21R-SiC, Al atom occupying a C lattice site (Al_C), site at 0 0 0.27, multiplicity 3, Wyckoff letter a
functional: HSE06 hybrid DFT
remark: further charges may be stable
(+3/+1) charge transition level above the VBM: 0.76 eV
(+3/+1) charge transition level below the CBM: 1.98 eV
(+1/0) charge transition level above the VBM: 1.40 eV
(+1/0) charge transition level below the CBM: 1.34 eV
(0/-1) charge transition level above the VBM: 2.26 eV
(0/-1) charge transition level below the CBM: 0.48 eV
expt.: SiC (6H, P63mc): defect level above the valence band = 220 meV (for Al, acceptor), defect level above the valence band = 239 meV (for Al, acceptor)

triclinic C11H8Fe2O7S2 in P-1
functional: r2SCAN+rVV10
mean atoms-in-molecules (AIM) basin volume for Fe: 9.4 Å³
mean atoms-in-molecules (AIM) basin volume for H: 6.3 Å³
mean atoms-in-molecules (AIM) basin volume for C: 8.9 Å³
mean atoms-in-molecules (AIM) basin volume for O: 18.7 Å³
mean atoms-in-molecules (AIM) basin volume for S: 22.9 Å³

hexagonal ZrMoN2 in P63/mmc, temperature: 300
functional: HSE06 hybrid DFT
fraction of the scattering of heat-carrying phonons arising from four-phonon (4ph) processes in an HSE06 Boltzmann transport calculation at room temperature: 3.8 %
HSE06 BTE mean free path Λ50 at 50% thermal conductivity accumulation at room temperature: 86.9 nm

In0.1875Al0.3125Ga0.5N/AlN on Al0.625Ga0.375N(0001)
functional: HSE06+SOC
ΔEc (AlN relative to In0.1875Al0.3125Ga0.5N): 1.61 eV
theoretical band gap Eg of In0.1875Al0.3125Ga0.5N: 3.09 eV
theoretical band gap Eg of AlN: 5.43 eV